DFT results

With r2SCAN, we obtain for AuCu$_{2}$Ca$_{5}$ (I4/mcm) an energy above the ground-state hull of 11 meV per atom, a cohesive energy E$_{c}$ of 3.00 eV/atom, a N(E$_{F}$) of 0.55 per eV per atom, a γ$_{band}$ of 10.32 mJ/(mol K²), a D$_{calc}$ of 4.05 g/cc and a formation energy with SOC of -0.301 eV/atom.
Calculations on Ba2LaMoO6 (P21/c) with r2SCAN+U yield a lattice vibrational entropy at 50 K of 32 J/(mol K), a lattice vibrational entropy at 100 K of 94 J/(mol K), a lattice vibrational entropy at 200 K of 200 J/(mol K), a lattice vibrational entropy at 298 K of 280 J/(mol K), a lattice vibrational entropy at 600 K of 439 J/(mol K) and a lattice vibrational entropy at 1000 K of 563 J/(mol K).
In the lab, AlTa3C2 (P63/mmc) shows a density of 12.2 g/cm³ (theoretical density from lattice parameters). Calculations on AlTa$_{3}$C$_{2}$ MAX phase with r2SCAN yield an energy above the ground-state hull of 0.0 meV per atom, a cohesive energy E$_{c}$ of 7.77 eV/atom, a N(E$_{F}$) of 0.07 per eV per atom, a γ$_{band}$ of 1.02 mJ/(mol K²), a D$_{calc}$ of 12.45 g/cc and a formation energy with SOC of -0.651 eV/atom.
With PBEsol+DMFT, we obtain for RuW$_{4}$Ta$_{2}$ (R$\bar{3}$m) a Sommerfeld coefficient γ of 10.409 mJ/(mol K²).
With r2SCAN+rVV10, we obtain for a-Hf$_{26.2}$La$_{12.9}$O$_{39}$N$_{21.9}$ (remark: a learned potential made the glass) a vibrational entropy at 300 K of 2.75 k_B per atom and a zero point energy E$_{ZP}$ of 61.3 meV per atom.
With PBEsol+DMFT, we obtain for CoMoP (P$\bar{6}$2m) a Sommerfeld coefficient γ of 6.783 mJ/(mol K²).
Calculations on Sc$_{2}$TeO$_{6}$ (scandium tellurate) (P321) with r2SCAN yield a lattice vibrational entropy at 50 K of 5.4 J/(mol K), a lattice vibrational entropy at 100 K of 27.9 J/(mol K), a lattice vibrational entropy at 200 K of 89.1 J/(mol K), a lattice vibrational entropy at 298 K of 146.7 J/(mol K), a lattice vibrational entropy at 600 K of 278.1 J/(mol K) and a lattice vibrational entropy at 1000 K of 386.1 J/(mol K).
Calculations on BaZn2AlGe (Imm2) with r2SCAN yield an energy above the ground-state hull of 27 meV per atom, a cohesive energy E$_{c}$ of 2.87 eV/atom, a N(E$_{F}$) of 0.28 per eV per atom, a γ$_{band}$ of 3.30 mJ/(mol K²) and a D$_{calc}$ of 5.60 g/cc.
With r2SCAN, we obtain for Pt$_{9}$Y$_{2}$Ba (R$\bar{3}$m) an energy above the ground-state hull of 37 meV per atom, a cohesive energy E$_{c}$ of 6.02 eV/atom, a N(E$_{F}$) of 0.69 per eV per atom, a γ$_{band}$ of 19.6 mJ/(mol K²), a D$_{calc}$ of 15.13 g/cc and a formation energy with SOC of -0.878 eV/atom.
Calculations on amorphous Ta56Sc44 oxide with r2SCAN+rVV10 (remark: a learned potential made the glass) yield a vibrational entropy at 300 K of 2.31 k_B per atom and a zero point energy E$_{ZP}$ of 71.1 meV per atom.
With r2SCAN, we obtain for HfFeAl2 (P21/m) an energy above the ground-state hull of 87 meV per atom, a cohesive energy E$_{c}$ of 4.89 eV/atom, a N(E$_{F}$) of 0.35 per eV per atom, a γ$_{band}$ of 3.32 mJ/(mol K²), a D$_{calc}$ of 7.55 g/cc and a formation energy with SOC of -0.338 eV/atom.
With r2SCAN, we obtain for Sn2AsP (R-3m) an energy above the ground-state hull of 47 meV per atom, a cohesive energy E$_{c}$ of 3.21 eV/atom, a N(E$_{F}$) of 0.31 per eV per atom, a γ$_{band}$ of 2.92 mJ/(mol K²), a D$_{calc}$ of 6.32 g/cc and a formation energy with SOC of -0.011 eV/atom.